Simulation summary

[DFT (r2SCAN)] SrLaRu2O6 (Pmn21, No. 31): slope of ln(magnetic moment) vs. ln(volume) = 0.06, K = 192 GPa
[r²SCAN+U] MgV3(SO4)6 (P1, No. 1): energy above the hull (EAH) = 0.0 meV/atom, density = 2.86 g/cm^3